Computed values

formula; space group; theory; remark; highest phonon at Γ with LO-TO splitting [cm⁻¹]
ZrSiS; P4/nmm, #129; B3LYP; the same as without the splitting, since it is a metal in B3LYP; 336